First-principles data

Calculations on delafossite PdCoO2 (R-3m) with PET-MAD-S 1.6 (machine-learned potential) yield a unit cell volume (hexagonal axes, 12 atoms) of 122.9 Å³ and a volume per atom of 10.24 Å³.

With r²SCAN, we obtain for La2Ru2Sn (C2/c) a unit cell volume (Z = 4) of 475.0 Å³ and a volume per atom of 23.75 Å³.